Calculated properties

Ti4Nb4Mo4Co3Cu (space group P-43m, No. 215) / MACE-MPA-0 (machine-learned potential) / unit cell volume (Z = 1) 243.0 Å³
MgZr3 (space group Cmcm) / r2SCAN / unit cell volume (16 atoms) 368.2 Å³
Nb5Mo4Fe (space group P4/mmm, No. 123) / r2SCAN / unit cell volume 163.4 Å³ / number of formula units Z 1
BC2P (space group I-42d, No. 122) / r2SCAN / unit cell volume (Z = 4) 129.0 Å³
novgorodovaite (CaCH2O3Cl) / PET-OMat-S+D3(BJ) (machine-learned potential) / unit cell volume 376.5 Å³ / number of atoms in the cell 32
Ba3W2O9 (space group R-3m, No. 166) / r2SCAN / unit cell volume (hexagonal axes) 596.8 Å³ / number of atoms in the cell 42
Ti2CBi (space group Pmmn) / r²SCAN+rVV10 / unit cell volume (8 atoms) 140.7 Å³
gallium(II) sulfide (space group R-3m, No. 166) / PBE+D3(BJ) / unit cell volume (hexagonal axes, 12 atoms) 258.0 Å³
UMn (space group I2_13, No. 199) / r2SCAN / unit cell volume (16 atoms) 280.6 Å³
GdRuGa3 (space group Pm-3m, No. 221) / r2SCAN / unit cell volume 264.0 Å³ / number of atoms in the cell 15
paraelectric hexagonal yttrium manganite (space group P6_3/mmc, No. 194) / PET-OMat-S (machine-learned potential) / unit cell volume 128.9 Å³ / number of formula units Z 2 / volume per atom 12.89 Å³
Cs2KCmI6 (space group Fm-3m, No. 225) / r²SCAN+rVV10 / unit cell volume (40 atoms) 2009 Å³
Sr2PI (space group R-3m, No. 166) / PET-OMat-S+D3(BJ) (machine-learned potential) / unit cell volume (hexagonal axes) 402.3 Å³ / number of formula units Z 3
CoPd8 (space group I4/mmm, No. 139) / HISS / unit cell volume 266.1 Å³ / number of atoms in the cell 18 / volume per atom 14.79 Å³
ordered Sn0.5Si0.5O2 (space group P2_1/c, No. 14) / rigid-ion Morse (force field) / unit cell volume (12 atoms) 120.8 Å³ / volume per atom 10.07 Å³
ordered Ba0.5Ca0.5Ga2O4 (space group Imm2, No. 44) / r2SCAN / unit cell volume 390.2 Å³ / number of atoms in the cell 28
Li8Pb (space group I4/mmm, No. 139) / LDA / unit cell volume 333.2 Å³ / number of formula units Z 2
Bi3Te2Se2 (space group C2/m, No. 12) / PET-OMAD-S (machine-learned potential) / unit cell volume (14 atoms) 445.0 Å³
GeRuSi (space group Pnma) / BEEF-vdW / unit cell volume 181.5 Å³ / number of atoms in the cell 12 / volume per atom 15.13 Å³
Y2Co17 (space group R-3m) / PBE / unit cell volume (hexagonal axes) 722.8 Å³ / number of formula units Z 3
Mg2Zn3O5 (space group Imm2, No. 44) / SevenNet-l3i5 (machine-learned potential) / unit cell volume 246.7 Å³ / number of formula units Z 2
Ge3MoO6 (space group R-3) / r²SCAN+U / unit cell volume (hexagonal axes, 60 atoms) 844.8 Å³
Ti5VIr4 (space group Pmma, No. 51) / r2SCAN / unit cell volume 300.2 Å³ / number of atoms in the cell 20
Al6P4SbAs (space group Cm, No. 8) / GFN1-xTB (tight binding) / unit cell volume 523.4 Å³ / number of atoms in the cell 24 / volume per atom 21.81 Å³
In2NP (space group P3m1, No. 156) / BEEF-vdW / unit cell volume 255.2 Å³ / number of formula units Z 3 / volume per atom 21.26 Å³
Ag2HfS3 (space group Cmce, No. 64) / r2SCAN / unit cell volume (Z = 8) 975.8 Å³ / volume per atom 20.33 Å³
Li2InFeO4 (space group I-4m2, No. 119) / SevenNet-0 (machine-learned potential) / unit cell volume 166.0 Å³ / number of formula units Z 2
MgTaRh2 (space group P4/mmm) / r2SCAN (remark: doubtful: it relaxed to a cell whose proportions differ from the given one's by over 8%) / unit cell volume 62.45 Å³ / number of atoms in the cell 4
HfRuRhIn (space group P4_2/mmc, No. 131) / MACE-MPA-0 (machine-learned potential) / unit cell volume (Z = 2) 134.6 Å³
Rb3Y3NpSe8 (space group R-3m, No. 166) / r²SCAN+rVV10 / unit cell volume (hexagonal axes) 1442 Å³ / number of atoms in the cell 45 / volume per atom 32.05 Å³
GaAlPSb (space group Pm, No. 6) / PBE / unit cell volume 200.9 Å³ / number of formula units Z 2
Ge3C2 (space group Imm2, No. 44) / PBEsol / unit cell volume 273.3 Å³ / number of atoms in the cell 20